DFT results

Compound & Space group & System & experiment & Theory & Remark & Result \\
\hline
(CH$_{3}$NH$_{3}$)$_{2}$AgRuCl$_{6}$ & P-1 & - & - & r2SCAN+rVV10 & - & nearest neighbours (N–H) 1.03 Å; nearest neighbours (C–H) 1.09 Å; nearest neighbours (Ru–Cl) 2.37 Å; nearest neighbours (Ag–Cl) 2.70 Å \\
Sr2DyNbO6 & P21/c & Sr on Dy's site & - & r2SCAN with HSE06 band edges & - & emission width at 300 K (electron capture at charge 0) 0.76 eV \\
Pnma SrHfO3(010) on Fd-3m Ge(100) & - & - & the interface of SrHfO3 with Ge: valence band offset = 3.27 eV (Ge's edge is the higher) & HSE06 hybrid DFT & this method missed its lab check & valence offset (film less substrate) -3.33 eV; conduction offset (film less substrate) 1.69 eV \\
ordered Sn$_{0.5}$Si$_{0.5}$P & I-42d & - & - & r2SCAN+SOC & - & formation energy 0.06 eV per atom \\
rock salt magnesium sulfide & - & - & - & r2SCAN with independent particles and HSE06's gap, at 589 nm & - & birefringence at 589 nm, if that lies below the direct gap 0.000; refractive index at 589 nm, if that lies below the direct gap 2.32 \\
Co2ZrGa & P63/mmc & - & - & r2SCAN meta-GGA & - & field gradient Vzz (Co) -1.92 ×10²¹ V/m²; field gradient's asymmetry (Co) 0.30; quadrupole coupling size (Co) 19.5 MHz; highest NQR line (Co) 4.15 MHz; field gradient Vzz (Zr) -1.75 ×10²¹ V/m²; field gradient's asymmetry (Zr) 0.72 \\
CdGa$_{4}$As$_{4}$Se & R3m & N replacing Se & - & r2SCAN with HSE06 band edges & - & transition level above valence band (0/-1) 0.04 eV; transition level below conduction band (0/-1) 1.07 eV \\
CaSn$_{2}$O$_{5}$ & P-1 & (010) surface, terminated by O over O and Ca, from the bulk band edges & - & r2SCAN meta-GGA & - & surface ionization energy 6.70 eV \\
C$_{2}$F$_{6}$Hg$_{2}$O$_{6}$S$_{2}$ & P-1 & at 1.5 GPa & - & HSE06+D3(BJ) & doubtful & hole mass (harmonic mean over directions) 5.409 m_e \\
Mn$_{3}$Co$_{4}$Al & I4/mmm & - & - & r2SCAN meta-GGA & - & colour CIELAB (L*) 77; colour CIELAB (a*) -5 \\
Nb$_{4}$CN$_{2}$ & Cmmm & - & - & r2SCAN meta-GGA & - & volume 12.1 Å³ per atom \\
AgIn$_{2}$AsS$_{2}$ & I-4m2 & N replacing S, in the growth that favours it most & - & r2SCAN+rVV10 with HSE06 band edges & further charges may be stable & formation energy with Fermi level at valence band top (charge +1) 4.03 eV; formation energy with Fermi level at valence band top (charge 0) 3.30 eV; formation energy with Fermi level at valence band top (charge -1) 3.87 eV \\
BaCa$_{5}$Mg$_{6}$ & Cmmm & - & - & r2SCAN meta-GGA & - & electrons per atom (filled shells, Ba 5p) 6.0; band centre from the Fermi level (filled shells, Ba 5p) -13.90 eV \\
NbW$_{2}$MoCo$_{8}$ & P-4m2 & neutral vacant Co site (site 2 of 2), 24-atom cell & - & BEEF-vdW & - & density of states within about 0.4 eV of the Fermi level 1.550 states/eV per atom; spin polarisation near the Fermi level -18.77 %; net spin moment of the cell 17.57 μB; largest spin moment on one atom 1.256 μB \\
CaMgAg4 & P6/mmm & - & - & r2SCAN meta-GGA & - & colour CIELAB (L*) 95; colour CIELAB (a*) -1; colour CIELAB (b*) 2; colour CIELAB (C*) 2 \\
BaBiO$_{3}$ (001) (C2/m) on a 4H SiC (0001)B substrate, coincidence cell 2 & - & - & - & r2SCAN+rVV10 with HSE06 band edges & - & valence offset (film less substrate) 0.160 eV; conduction offset (film less substrate) -2.39 eV \\
Au$_{2}$SCl$_{2}$ & P-1 & - & - & r2SCAN+rVV10 shifted to the HSE06 gap & - & refractive index at 589 nm (at 46° from a) 1.31; refractive index at 589 nm (at 29° from b) 2.16; refractive index at 589 nm (at 38° from c) 2.51 \\
LaNiCu4 & P-6m2 & - & - & r2SCAN meta-GGA & - & interband ε2 (0.5 eV) 134; interband ε2 (0.75 eV) 82; interband ε2 (1 eV) 37; interband ε2 (1.25 eV) 23; interband ε2 (1.5 eV) 18; interband ε2 (2 eV) 16 \\
KBe$_{2}$ScF$_{8}$ & C2/m & - & - & r2SCAN meta-GGA & - & electrons per atom (filled shells, K 3p) 6.0; band centre from the valence band top (filled shells, K 3p) -9.15 eV; electrons per atom (filled shells, Sc 3d) 1.0; band centre from the valence band top (filled shells, Sc 3d) -3.23 eV; electrons per atom (filled shells, F 2p) 5.6; band centre from the valence band top (filled shells, F 2p) -2.04 eV \\
In$_{x}$Ga$_{1-x}$Sb (x = 0.25)–AlAs$_{1-x}$Sb$_{x}$ (x = 0.75) heterointerface (substrate: GaSb(110)) & - & - & - & HSE06 + spin-orbit coupling & - & electron barrier from the first layer into the second 0.393 eV; hole barrier from the first layer into the second 0.641 eV; calculated first layer's gap 0.428 eV; calculated second layer's gap 1.462 eV \\
CsMnSe$_{2}$ & C2/c & - & - & r2SCAN+rVV10 & - & field gradient Vzz (Cs) -2.49 ×10²¹ V/m²; field gradient's asymmetry (Cs) 0.75; quadrupole coupling size (Cs) 0.207 MHz; highest NQR line (Cs) 0.042 MHz; field gradient Vzz (Mn) 2.44 ×10²¹ V/m²; field gradient's asymmetry (Mn) 0.38 \\
shandite-type Rh$_{3}$Pb$_{2}$S$_{2}$ & - & - & - & r2SCAN meta-GGA & - & shear modulus 45 GPa; Young's modulus 117 GPa \\
ZrAu & P4/mmm & - & - & r2SCAN meta-GGA & - & states at Fermi level with spin-orbit coupling 0.84 per eV per atom \\
La$_{2}$Ir$_{2}$Zn & C2/c & - & - & r2SCAN meta-GGA & - & unscreened plasma energy of free electrons 2.26 eV; least unscreened plasma energy over polarisations 2.05 eV; lowest plasmon 12.08 eV; sunlight absorbed by an opaque piece 46 %; daylight through a 10 nm film 25 %; width of hyperbolic range 0.00 eV \\